Calculated properties

formula  symmetry  theory  remark  result
Ca₄PdGe  C2/c  DFT (r2SCAN)  -  hull distance 77 meV per atom; cohesive energy 3.27 eV atom⁻¹; electronic density of states at the Fermi level N(EF) 0.49 per eV per atom; bare linear specific-heat coefficient γb 6.90 mJ/(mol K²); ρ 3.20 g/cm^3
ScVN2  R-3m  PBEsol+DMFT  -  γel 7.256 mJ/(mol K²)
NbCo₂Ni₂Ag  Imm2  PBEsol+DMFT  -  γel 30.972 mJ/(mol K²)
La₃AgGa₂  P4/mmm  DFT (r2SCAN)  -  hull distance 45 meV per atom; cohesive energy 3.89 eV atom⁻¹; electronic density of states at the Fermi level N(EF) 0.77 per eV per atom; bare linear specific-heat coefficient γb 10.86 mJ/(mol K²); ρ 6.78 g/cm^3
Sc2Pt2Ga3Si  Cm  DFT (r2SCAN)  -  hull distance 11 meV per atom; cohesive energy 5.03 eV atom⁻¹; electronic density of states at the Fermi level N(EF) 0.24 per eV per atom; bare linear specific-heat coefficient γb 4.64 mJ/(mol K²); ρ 9.02 g/cm^3; SOC-corrected formation energy -0.948 eV atom⁻¹
amorphous indium zinc zirconium oxide (Zn/(In+Zn+Zr) = 0.3, Zr/(In+Zn+Zr) = 0.23)  -  r2SCAN+rVV10  a learned potential made the glass  vibrational entropy at 300 K 2.67 k_B per atom; ZPVE 60.6 meV per atom
Ag₂Sn  I4/mmm  DFT (r2SCAN)  -  hull distance 83 meV per atom; cohesive energy 2.92 eV atom⁻¹; electronic density of states at the Fermi level N(EF) 0.31 per eV per atom; bare linear specific-heat coefficient γb 2.22 mJ/(mol K²); ρ 9.29 g/cm^3; SOC-corrected formation energy 0.085 eV atom⁻¹
ordered LaIn₀.₂₅Ga₀.₇₅  R3̄m  DFT (r2SCAN)  -  hull distance 64 meV per atom; cohesive energy 3.95 eV atom⁻¹; electronic density of states at the Fermi level N(EF) 0.47 per eV per atom; bare linear specific-heat coefficient γb 2.22 mJ/(mol K²); ρ 6.56 g/cm^3
ZrPd₈Sn₂  C2/m  DFT (r2SCAN)  -  hull distance 68 meV per atom; cohesive energy 4.66 eV atom⁻¹; electronic density of states at the Fermi level N(EF) 0.42 per eV per atom; bare linear specific-heat coefficient γb 10.9 mJ/(mol K²); ρ 10.83 g/cm^3; SOC-corrected formation energy -0.564 eV atom⁻¹
Hf2MnRh  P4/mmm  PET-OMAD-S (machine-learned potential)  -  lowest q = 0 optical phonon frequency ν_opt (minus sign if imaginary) 82.68 cm^-1; isotropically averaged linear thermal expansion coefficient (TEC) at 300 K 7.961 ppm/°C; in-plane (⊥ c) coefficient of linear thermal expansion at 300 K 8.736 ppm/°C; linear thermal expansion coefficient parallel to the c axis at 300 K 6.410 ppm/°C; Grüneisen coefficient at a temperature of 300 K 1.688; isobaric heat capacity at 300 K 96.04 J/(mol K)
ordered Ge₀.₇₅Si₀.₂₅O₂  Cmmm  DFT (r2SCAN)  -  lowest q = 0 optical phonon frequency ν_opt (minus sign if imaginary) 183.0 cm^-1; isotropically averaged linear thermal expansion coefficient (TEC) at 300 K 4.596 ppm/°C; Grüneisen coefficient at a temperature of 300 K 1.202; isobaric heat capacity at 300 K 48.45 J/(mol K); S_298.15 34.98 J/(mol K)
Mo₆SnPb  Pm3̄  PBEsol+DMFT  -  γel 11.904 mJ/(mol K²)
sodium hydrazinidoborane (NaBN2H6)  P2₁/c  DFT (r2SCAN)  -  heat capacity at 50 K and constant volume 21 J/(mol K); heat capacity at 100 K and constant volume 49 J/(mol K); heat capacity at 200 K and constant volume 80 J/(mol K); heat capacity at 298 K and constant volume 103 J/(mol K); heat capacity at 600 K and constant volume 155 J/(mol K); heat capacity at 1000 K and constant volume 193 J/(mol K)
Cu2CdSiSe2S2  C2  DFT (r2SCAN)  -  heat capacity at 50 K and constant volume 62.4 J/(mol K); heat capacity at 100 K and constant volume 116.8 J/(mol K); heat capacity at 200 K and constant volume 164.8 J/(mol K); heat capacity at 298 K and constant volume 181.6 J/(mol K); heat capacity at 600 K and constant volume 194.4 J/(mol K); heat capacity at 1000 K and constant volume 197.6 J/(mol K)
Zr₂Pt₉Sn  P4/mmm  DFT (r2SCAN)  -  hull distance 0.0 meV per atom; cohesive energy 6.36 eV atom⁻¹; electronic density of states at the Fermi level N(EF) 0.18 per eV per atom; bare linear specific-heat coefficient γb 5.2 mJ/(mol K²); ρ 17.47 g/cm^3; SOC-corrected formation energy -0.846 eV atom⁻¹
Sr₂PdP₃  P2₁/c  DFT (r2SCAN)  -  hull distance 7 meV per atom; cohesive energy 4.02 eV atom⁻¹; electronic density of states at the Fermi level N(EF) 0.42 per eV per atom; bare linear specific-heat coefficient γb 5.88 mJ/(mol K²); ρ 4.59 g/cm^3